Simulation summary

formula, space group, theory, cell volume V [Å³], number of formula units Z
Cu2 La1 Sn2, No. 129, PBE, 219.3, 2